{"compound": "Cs1 Li2 Mo6 N39 Ti30", "space_group": "P-3", "method": "r²SCAN", "magnetic moment per formula unit [μB]": 0.00}
{"compound": "Au1 F8 Sn1", "space_group": "Cm", "method": "PBE", "total magnetic moment per formula unit [μ_B]": 0.00}
{"compound": "Ca1 Cr1 O6 Y2", "space_group": "R-3", "method": "BLYP", "remark": "another spin order may be lower", "magnetic moment [μB per formula unit]": 2.0}
{"compound": "Cu1 Ni8 Sc3", "space_group": "R3m", "method": "r²SCAN", "total spin moment [μB per formula unit]": 0.00}